1. BaAg2GaSn (Imm2, orthorhombic): r2SCAN meta-GGA shear modulus 20.5 GPa, Young's modulus 54.6 GPa, Poisson ratio 0.33, density 7.15 g/cm³, hydrostatic bulk modulus 53.0 GPa, universal anisotropy index 0.89
2. RaAg2GeS4 (I-42m, tetragonal): r²SCAN shifted to the HSE06 gap calculated onset above band gap 1.12 eV, onset of direct absorption at 10 per μm 3.42 eV, direct absorption at 589 nm 0.00 per μm, efficiency of an ideal solar cell 0.5 μm thick by direct absorption 3.8 %
3. Pb3SSe2 (P-3m1, trigonal), biaxially strained by +1.5% in the (0001) plane, cell otherwise fixed: DFT (PBEsol) energy relative to the unstrained cell 4.314 meV/atom, mean in-plane stress, positive in tension 1.748 GPa
4. Ba5IrSb2 (Pnma, orthorhombic): r²SCAN+rVV10 mean Bader basin volume (Ba) 31.1 Å³, mean Bader basin volume (Ir) 42.4 Å³, mean Bader basin volume (Sb) 53.4 Å³
5. Co3Ge7 (Im-3m, cubic): r2SCAN meta-GGA plasma energy 1.7 eV, root mean square Fermi speed 0.34 ×10⁶ m/s, coupling weighted logarithmic mean phonon energy 20 meV, coupling weighted root mean square phonon energy 23 meV, lambda times mean square phonon energy 58 meV², phonon energy below which half of lambda lies 21 meV
6. CsAgO (I4/mmm, tetragonal), neutral missing Ag atom, 36-atom simulation cell: r²SCAN+D3(BJ) net spin moment of the cell 1 μB, largest spin moment on one atom 0.240 μB
7. MgNi6Sn (P-6m2, hexagonal): r2SCAN meta-GGA sizes of spin moments (with spin-orbit coupling, Ni) 0.39 μB
8. Sc4SnBiN2 (P-6m2, hexagonal): r2SCAN meta-GGA width of hyperbolic range 0.22 eV, mean interband ε2 from 800 to 2500 nm 38
9. CaVO3 (P-1): HSE06, on the structure from r²SCAN+U electronic permittivity 4.31
10. Cs2KLa3Te6 (C2/m, monoclinic), keeping the Cs2KAc3Te6 lattice: r2SCAN meta-GGA lowest optical phonon at the zone centre (negative if imaginary) 46.75 cm⁻¹, mean electronic relative permittivity 5.254, long-wavelength refractive index (mean over directions) 2.292
11. ScMgPtCu (F-43m): r2SCAN meta-GGA volume 16.3 Å³ per atom
12. MnGaBr2F (P4/mmm): HSE06 hybrid DFT calculated band gap 2.58 eV